## KAcPdO3 in C2/m
r2SCAN results
energy offset between the first and second valence bands: 0.23 eV